Computed values

Task: estimate the r2SCAN+rVV10 result for Cmcm BaPd(010) on Pmmn Cu3Sn(100).
Answer: work of separation 1.30 J/m², shortest distance across 2.76 Å and contact potential -2.62 eV

Task: estimate the r2SCAN+U shifted to the HSE06 gap result for Cr1 Ir1 O6 Sn1 [#102].
Answer: refractive index at 589 nm (across c) 2.93 and refractive index at 589 nm (along c) 3.49

Task: estimate the r2SCAN+rVV10 result for tetragonal magnesium fluoride (110)/orthorhombic zinc orthostannate (100) [spinel (110)], coincidence cell 2.
Answer: work of separation 0.951 J/m², shortest distance across 2.01 Å and interface dipole 0.254 eV

Task: estimate the r2SCAN+rVV10 result for Cl3 Ga1 Na1 [#14].
Answer: volume 26.1 Å³/atom

Task: estimate the MACE-MPA-0 (machine-learned potential) result for Co1 In5 Pd4 [#123].
Answer: elastic constant C44 50.69 GPa, Poisson's ratio (Hill average) 0.378, longitudinal speed of sound in a polycrystal 3.858 km/s, transverse speed of sound in a polycrystal 1.706 km/s and elastic Debye temperature 221.7 K

Task: estimate the r2SCAN+rVV10 result for Cl1 Cu1 Se1 Te1 [#14] (at 300 K).
Answer: lattice thermal conductivity (a) 1.8 W/(m K), lattice thermal conductivity (b) 1.4 W/(m K) and lattice thermal conductivity (c) 1.0 W/(m K)

Q: What does r²SCAN give for O6 Sb1 Sc1 Zn2 [#146]?
A: The electron Frohlich coupling is 1.56, the electron polaron binding is 107 meV, the electron polaron mass is 0.46 m_e, the hole Frohlich coupling is 5.56 and the mean longitudinal polar phonon is 67 meV.

Task: estimate the r²SCAN result for As3 Ru1 [#2].
Answer: electrons per atom (filled shells, Ru 4d) 7.4, band centre from the valence band top (filled shells, Ru 4d) -2.30 eV, electrons per atom (filled shells, As 4s) 1.6, band centre from the valence band top (filled shells, As 4s) -11.11 eV, electrons per atom (filled shells, As 4p) 3.3 and band centre from the valence band top (filled shells, As 4p) -3.67 eV

Q: What does HSE06 give for Cd3 I2 [#12]?
A: The highest vibration at Γ, without the longitudinal shift, in HSE06 is 191 cm⁻¹, the scattering efficiency of the strongest Raman line above 50 cm⁻¹ in HSE06 is 8946.8 10⁻⁹ per cm and steradian, the scattering efficiency of all the Raman lines above 50 cm⁻¹, longitudinal ones aside, in HSE06 is 16815.5 10⁻⁹ per cm and steradian, the share of the strongest Raman line in the spectrum's area, in HSE06 is 53 % and the frequency of the strongest Raman line in HSE06 is 69 cm⁻¹.

Q: What does r2SCAN+rVV10 give for melt-quenched amorphous aluminum titanium oxide (Al₀.₈₇Ti₀.₁₃O₁.₅₆₅) (remark: a learned potential made the glass; this method failed its lab check; its conductivities tend to be low)?
A: The Allen-Feldman thermal conductivity at 300 K is 1.48 W/(m K) and the thermal diffusivity at 300 K is 0.594 mm²/s.

Task: estimate the r²SCAN result for Al2 Mg1 S4 [#227] (at 300 K).
Answer: cubic forces at classical thermal displacements percent of harmonic 16, four phonon percent of heat carrying phonons scattering 4 and tunnelling percent of conductivity 6

Task: estimate the r²SCAN result for B3 Mo1 V1 [#12] (2 + 2 superlattice).
Answer: density of states within about 0.4 eV of the Fermi level 0.370 states/eV per atom

Task: estimate the r²SCAN result for Li1 Na3 O5 Te1 [#2].
Answer: bulk modulus 65 GPa

Q: What does r²SCAN give for francisite-type YCu₃O₂(SeO₃)₂Cl?
A: The mean phonon frequency (Y) is 166 cm-1, the mean phonon frequency (Cu) is 200 cm-1, the mean phonon frequency (Se) is 262 cm-1, the mean phonon frequency (Cl) is 89 cm-1 and the mean phonon frequency (O) is 451 cm-1.

Task: estimate the r2SCAN+U result for FeSc2TiO6 [P1] (remark: Some of its fitted couplings may be false, so none of these values can be relied on).
Answer: Curie Weiss temperature -1.4 K

Task: estimate the r2SCAN+U result for Li3 Mn1 O4 [#31] (at 300 K).
Answer: lattice thermal conductivity within one 100 nm grain (a) 10 W/(m K), lattice thermal conductivity within one 100 nm grain (b) 7.3 W/(m K) and lattice thermal conductivity within one 100 nm grain (c) 13 W/(m K)